Calculated properties

LaRbSe₂ (No. 166)
functional: GW (G₀W₀@r2SCAN)
calculated E_gap: 3.6 eV